We ran r2SCAN on W0.77Zr0.13B0.1 metallic glass (remark: a learned potential made the glass) and found that its density of states at the Fermi level is 0.64 per eV per atom and its bare electronic specific heat coefficient is 1.8 ×10⁻⁴ k_B/K per atom.
When monoclinic Rb2Ce3O6 (C2/m, #12) is calculated with r2SCAN+U, the density of states at the Fermi level is 1.02 per eV per atom, the unenhanced Sommerfeld coefficient γ is 26.4 mJ/(mol K²) and the crystal density is 5.06 g/cc.
When monoclinic Ce4CI2Br3 (C2/m, #12) is calculated with r2SCAN+U, the density of states at the Fermi level is 0.39 per eV per atom, the unenhanced Sommerfeld coefficient γ is 9.1 mJ/(mol K²), the crystal density is 5.54 g/cc and the N(EF) including spin-orbit coupling is 0.38 per eV per atom.
When molybdenum-tungsten metallic glass (60 at.% Mo and 40 at.% W) is calculated with r2SCAN (remark: a learned potential made the glass; some cells are partly ordered), the density of states at the Fermi level is 0.77 per eV per atom and the bare electronic specific heat coefficient is 2.2 ×10⁻⁴ k_B/K per atom.
When Ni0.54Ta0.4P0.06 metallic glass is calculated with r2SCAN (remark: a learned potential made the glass; some cells are partly ordered), the density of states at the Fermi level is 0.76 per eV per atom and the bare electronic specific heat coefficient is 2.2 ×10⁻⁴ k_B/K per atom.
When W0.76La0.24 metallic glass is calculated with r2SCAN (remark: a learned potential made the glass; the alloy has partly unmixed), the density of states at the Fermi level is 0.86 per eV per atom and the bare electronic specific heat coefficient is 2.4 ×10⁻⁴ k_B/K per atom.
When a-Mo0.41B0.4W0.19 is calculated with r2SCAN (remark: a learned potential made the glass), the density of states at the Fermi level is 0.46 per eV per atom and the bare electronic specific heat coefficient is 1.3 ×10⁻⁴ k_B/K per atom.
We ran r2SCAN on calcium-magnesium-lanthanum metallic glass (70 at.% Ca, 20 at.% Mg and 10 at.% La) (remark: a learned potential made the glass) and found that its density of states at the Fermi level is 1.1 per eV per atom and its bare electronic specific heat coefficient is 3.1 ×10⁻⁴ k_B/K per atom.